DFT results

| formula | space group | case | theory | result |
|---|---|---|---|---|
| FeRh2In | P4/mmm | - | r²SCAN | length of lattice vector a 3.088 Å; c 6.271 Å; ρ 10.46 g/cm³; average distance from each atom to its closest neighbor 2.650 Å; shortest In nearest-neighbour distance 2.772 Å; longest In–neighbour distance in the first coordination sphere 3.136 Å |
| orthorhombic Sc<sub>4</sub>N<sub>2</sub>Te<sub>3</sub> | Pnma | under uniaxial strain of +1.5% in the [100] direction | HSE06 | length of lattice vector a 6.923 Å; cell length b 11.17 Å; c 10.55 Å; ρ 4.807 g/cm³; average distance from each atom to its closest neighbor 2.336 Å; shortest Sc nearest-neighbour distance 2.015 Å |